crystal, space group, case, functional, remark, result
RbH2SBr, Pmma, -, r²SCAN+rVV10, -, electron band mass 0.47 m_e
NiCo2Ge2, P3m1, -, DFT (r2SCAN), -, a-axis length 3.868 Å; unit-cell parameter c 4.848 Å; ρ_calc 8.508 g/cc; mean distance to the closest neighbouring atom 2.335 Å
P-phase copper(I) tetrathiomolybdate, -, Cu vacancy (VCu), r²SCAN+rVV10 with HSE06 band edges, further charges may be stable, number of unpaired electrons (q = 0) 1; number of unpaired electrons (q = -1) 0.00
GaAl2BN4, I-4, P = 8 GPa, M05, -, calculated direct band gap 5.192 eV
ZrTaGaC, P-6m2, -, DFT (r2SCAN), -, real part of the dielectric function at 633 nm 4.2; imaginary part of the dielectric function at 633 nm 18
RbTl4Br5, Immm, -, r²SCAN+rVV10, -, conduction-band density-of-states effective mass 1.1 m_e; effective density of states in the conduction band at room temperature 3e+19 per cm³; energy separation to the next conduction band 0.20 eV; hole effective mass 0.76 m_e; valence-band density-of-states effective mass 1.8 m_e; valence band effective density of states N_v at room temperature 6.1e+19 per cm³
Cd2P3I, C2/c, -, r²SCAN + spin-orbit coupling, -, Seebeck coefficient S of the undoped material in its most conductive direction at 900 K -428 μV K⁻¹; thermoelectric power of the undoped crystal along its second-best conducting axis at 900 K -335 μV K⁻¹; intrinsic thermopower along the third most conductive direction at 900 K -580 μV K⁻¹
Y3Ni2Ga4, C2/m, -, DFT (r2SCAN), "metallic, and in good metals electrons carry most of the heat", B/G 1.82; longitudinal sound velocity v_L 4.87 km/s; shear sound velocity 2.74 km/s; mean sound speed 3.05 km/s; Θ_D 341 K; theoretical minimum κ_L 0.81 W/m·K